Compound	Symmetry	Functional	Result
Ca2LaIr	Cmcm	DFT (PBEsol)	volume of the conventional unit cell 481.3 Å³; number of formula units Z 4
Mg4NiIn	P4/mmm	r2SCAN meta-GGA	volume of the conventional unit cell (Z = 1) 117.2 Å³
CsNb7W2Si18N36	P-6m2	r2SCAN meta-GGA	volume of the unit cell (64 atoms) 876.2 Å³
InGaP2	P3m1	DFT (PBE)	cell volume V 189.0 Å³; number of formula units Z 2
Pt3HgO6	Cmmm	PET-OMat-S+D3(BJ) (machine-learned potential)	unit cell volume (Z = 2) 242.1 Å³
Cs2CrCl6	I4/mmm	r2SCAN+rVV10	unit cell volume 512.8 Å³; number of formula units Z 2
GeWO5	Amm2	DFT (PBEsol)	unit cell volume 174.1 Å³; number of formula units Z 2
IrPO4	Imma	r2SCAN meta-GGA	unit cell volume (72 atoms) 898.6 Å³